Calculated properties

Q: What does DFT (PBEsol) give for In4PAs2Sb (R3m)?
A: The C44 is 22.17 GPa, the ν_VRH is 0.303, the Vickers hardness HV from an empirical formula is 3.657 GPa, the polycrystalline longitudinal sound velocity is 3.966 km/s, the vt (polycrystal) is 2.109 km/s and the ΘD (elastic) is 228.3 K.

Task: estimate the PET-OMat-S (machine-learned potential) result for GaSc₄N₅ (R3̄m).
Answer: C44 88.14 GPa, ν_VRH 0.269, polycrystalline longitudinal sound velocity 8.486 km/s, vt (polycrystal) 4.771 km/s and ΘD (elastic) 706.8 K

Q: What does MACE-MPA-0 (machine-learned potential) give for Ru8Ag (I4/mmm)?
A: The C44 is 170.2 GPa, the ν_VRH is 0.262, the polycrystalline longitudinal sound velocity is 5.924 km/s, the vt (polycrystal) is 3.364 km/s and the ΘD (elastic) is 458.6 K.

Task: estimate the EAM (force field) result for Cu2Ag (I4/mmm) (on the lattice of Pd2Ag).
Answer: C44 33.41 GPa, ν_VRH 0.379, polycrystalline longitudinal sound velocity 3.717 km/s, vt (polycrystal) 1.642 km/s and ΘD (elastic) 221.7 K